When BaIn(BO₃)F₂ (No. 176) (calculated at 300 K) is calculated with r2SCAN meta-GGA, the ω at 50% κ_ph accumulation is 56 cm^-1 and the ω at 90% κ_ph accumulation is 307 cm^-1. We ran DFT (PBEsol) on Ba3Au2Cd2As4 (P-3m1) and found that its c44 is 27.15 GPa, its Poisson's ratio ν_H in the Hill approximation is 0.264, its isotropic aggregate V_P is 3.604 km s⁻¹, its transverse sound velocity v_t of the polycrystalline aggregate is 2.040 km s⁻¹ and its Debye characteristic temperature from elastic data is 226.3 K. When Al₂GaPO₇ (No. 8) is calculated with r2SCAN+D4, the electron effective mass is 0.44 m_e. We ran r2SCAN with HSE06 band edges on V_Mg in Mg₂ZnO₃ (No. 36) and found that its (-/2-) level relative to the valence band maximum is 2.72 eV and its (-/2-) level's depth below the conduction band minimum is 1.57 eV. We ran HSE06+BSE on KLa₂NbO₆ (No. 146) (remark: doubtful) and found that its binding energy E_bind of the lowest momentum-direct exciton is 1.265 eV, its lowest bright exciton energy is 4.575 eV, its strong optical absorption onset E_onset at 10 μm⁻¹ is 4.522 eV, its reflectance (589 nm) is 12.54 % and its refractive index n (λ = 589 nm) is 2.096. We ran r2SCAN meta-GGA on Li₂PbGeS₄ (No. 121) and found that its optical dielectric constant is 6.70, its n is 2.59, its birefringence Δn is 0.012, its optical reflectivity at photon energies below E_g is 0.196, its α_el is 26.2 Å³ per formula unit and its max. polar LO freq. is 440 cm^-1. We ran r2SCAN meta-GGA on Hf4Fe2Al5 (P2/m) and found that its density of states at the Fermi level with spin-orbit coupling is 0.51 per eV per atom and its E_coh (SOC) is 4.95 eV/atom. When PaIBr (No. 12) is calculated with r2SCAN+rVV10, the E_vac − E_CBM (monolayer) is 3.99 eV, the layer height h from lowest to highest nucleus is 4.53 angstrom, the monolayer strain on release from the crystal is 0.0 %, the interlayer spacing in the crystal is 7.75 angstrom and the shortest interlayer contact is 3.96 angstrom. We ran r2SCAN meta-GGA on cesium hexafluorobismuthate (CsBiF₆) (No. 148) and found that its number of electrons in occupied 2p states per F atom is 5.6 and its occupied F 2p band centre relative to the VBM is -0.87 eV. We ran HSE06 hybrid DFT on BaSr(SeO₃)₂ (No. 148) and found that its optical dielectric constant is 2.91, its n is 1.71, its birefringence Δn is 0.132, its optical reflectivity at photon energies below E_g is 0.068 and its α_el is 16.7 Å³ per formula unit. When CsRuH₂Cl₈ (No. 12) is calculated with r2SCAN+rVV10, the electron DOS mass m_de is 8.2 m_e, the electron effective density of states (Nc) at 300 K is 5.9e+20 cm^-3, the energy separation to the next conduction band of the same spin is 0.05 eV, the hole effective mass is 4.8 m_e, the hole density-of-states effective mass is 8.1 m_e and the effective valence band density of states (300 K) is 5.8e+20 cm^-3. We ran DFT-LDA on Pd₂Pt₂NiCu₃ (No. 99) (1:1 superlattice) and found that its formation enthalpy is -0.07 eV/atom. When CsAgAsCl₆ (No. 5) (uniaxial strain ∥ [001]: +1%) is calculated with DFT-LDA (remark: doubtful: the average over energy may be far from the value at the Fermi level itself, and can even change the other way), the D(E) averaged from about 0.2 eV below to about 0.2 eV above E_F is 0.578 states/eV per atom. When kesterite Cu2CdGeS4 (I-4) is calculated with rev-vdW-DF2, the wavenumber of the lowest-lying optical phonon at the Brillouin zone centre (negative if imaginary) is 51.59 cm^-1. We ran r2SCAN meta-GGA on V₂CoAl (No. 139) and found that its elastic constant C11 is 296 GPa, its elastic constant C12 is 117 GPa, its elastic constant C13 is 133 GPa, its elastic constant C33 is 270 GPa, its elastic constant C44 is 141 GPa and its elastic constant C66 is 88.5 GPa. When Na4Pd(PO4)2 (C2/m) is calculated with r2SCAN meta-GGA, the E_above_hull is 30 meV per atom, the cohesion energy is 4.67 eV/atom and the ρ is 3.33 g cm⁻³.